DFT results

Ce<sub>2</sub>K<sub>3</sub>NpSe<sub>6</sub> (C2/m) by r2SCAN+rVV10 → distance between the nearest neptunium and selenium atoms 2.96 Å, distance between the nearest cerium and selenium atoms 2.99 Å, distance between the nearest potassium and selenium atoms 3.30 Å
CsCu2Sc3Te6 (C2/m), (010) surface, ending in CsCu2Sc3Te6 over CsCu2Sc3Te6, from the bulk band edges by r2SCAN+rVV10 → surface electron affinity 4.14 eV
SeSn<sub>3</sub>Te<sub>2</sub> (C2/c), (001) in-plane biaxial strain of -1.6% by DFT-r2SCAN → volume 30.2 Å3/atom
K2AgSb (Cmcm) by r2SCAN+rVV10 shifted to the HSE06 gap → real part of the refractive index for E ∥ a at 589 nm 2.87, refractive index along the b axis at 589 nm 3.76, RI at 589 nm (along c) 3.64
Al<sub>2</sub>AsBi (I-42d) by r2SCAN+rVV10 and r2SCAN → C11 91.6 GPa, C12 44.2 GPa, C13 45.4 GPa, C33 90.2 GPa, C44 45.0 GPa, C66 43.8 GPa
CMo<sub>2</sub>NTa<sub>2</sub> (Pm) by PBEsol+DMFT → maximum dynamically screened moment of a d shell in the paramagnetic state 0.060 Bohr magnetons, highest instantaneous on-site magnetic moment of the d electrons 1.764 Bohr magnetons, mass enhancement m*/m 1.074
orthorhombic AlTaO<sub>4</sub>(010)/orthorhombic SrCaSi(100) stack by r2SCAN+rVV10 → interfacial work of separation 1.43 J/m2, shortest interatomic distance across the interface 2.36 Å, interfacial dipole energy 1.03 eV
CrCu<sub>2</sub>O<sub>4</sub> (Fd-3m) by r2SCAN+U → P(E<sub>F</sub>) -100 %
PSScSe<sub>3</sub> (P-1) by r2SCAN+rVV10 and r2SCAN → Fröhlich α (electrons) 1.06, electron polaron binding energy E<sub>p</sub> 34 meV, dimensionless Fröhlich hole–phonon coupling constant 1.24, binding energy E<sub>pol</sub> of a hole polaron 40 meV, h⁺ polaron eff. mass 1.8 m_e, mean energy of the longitudinal polar phonons 31 meV
Ni<sub>4</sub>SnZr (F-43m) by DFT-r2SCAN → 400–700 nm absorption cross section per volume of a sphere in water in the small-particle limit 11 μm²/μm³, 700–1350 nm absorption cross section per volume of a sphere in water in the small-particle limit 3.4 μm²/μm³
Ba5VN5 (C2/m) by r2SCAN+rVV10 → C46 0.1 GPa
Ga<sub>4</sub>Sn (C2/m) by DFT-r2SCAN → principal EFG component V<sub>zz</sub> at the Sn site 5.33 ×10²¹ V/m², η<sub>Q</sub>(Sn) 0.14
rock-salt LaO (Fm-3m) by PBEsol with the coupling to phonons → Sommerfeld constant γ 3.86 mJ/(mol K²)
Cs<sub>2</sub>MgTe<sub>2</sub> (Ibam) by r2SCAN+rVV10 shifted to the HSE06 gap → long-wavelength refractive index 2.07, ion-clamped dielectric constant 4.27, refractive index n (λ = 589 nm) 2.18, birefringence in the long-wavelength limit 0.046, birefringence Δn at 589 nm 0.060, Abbe number V<sub>d</sub> 12
rutile F<sub>2</sub>Zn, lithium interstitial defect by r2SCAN with HSE06 band edges → trap level E<sub>t</sub> − E<sub>v</sub> (+/0) 6.04 eV, trap depth E<sub>c</sub> − E<sub>t</sub> (+/0) 0.11 eV
wurtzite BeO (P6<sub>3</sub>mc), (10-10) in-plane biaxial strain of -1% by DFT-HSE06 → calculated band gap E<sub>g</sub> 9.73 eV; vs measured: unstrained BeO (P63mc): band gap = 10.5 eV